CrNi2 intermetallic (I4/mmm)
functional: MACE-MPA-0 (machine-learned potential)
unit cell volume (Z = 2): 66.24 Å³

Pb2SeS (P4/mmm)
functional: PBE
unit cell volume: 114.7 Å³
number of formula units Z: 1